First-principles data

crystal & symmetry & method & cell volume (hexagonal axes) [Å³] & number of formula units Z \\
\hline
InGaAsSb & R3m & PBE & 358.0 & 3 \\